formula; space group; case; method; remark; result
Ba2Pt4Ga3Ge; P-4m2; -; DFT-r2SCAN; -; "Ba 5d projected DOS at the Fermi level (states/eV per Ba atom) 0.50; Pt 5d projected DOS at the Fermi level (states/eV per Pt atom) 0.34; Ga 4s projected DOS at the Fermi level (states/eV per Ga atom) 0.088; Ga 4p projected DOS at the Fermi level (states/eV per Ga atom) 0.46; Ge 4s projected DOS at the Fermi level (states/eV per Ge atom) 0.027; Ge 4p projected DOS at the Fermi level (states/eV per Ge atom) 0.77"
Mg3MoN4; Pmn21; -; DFT-r2SCAN; -; bulk elastic modulus 128 GPa
bixbyite indium(III) oxide; Ia-3; substitutional P on the In site (PIn), 24d site (0.28, 0, 0.25), growth conditions most favorable to the defect; r²SCAN with HSE06 band edges; further charges may be stable; "formation energy (charge +2, Fermi level at VBM) -3.53 eV; formation energy (charge +1, Fermi level at VBM) -1.04 eV; formation energy (charge 0, Fermi level at VBM) 1.53 eV"
CrNi6Rh; P-6m2; -; DFT-r2SCAN; -; "lightness in the CIE L*a*b* color space 85; a* (CIELAB colour) 0.00; colour coordinate b* 6; C* (CIELAB color) 6"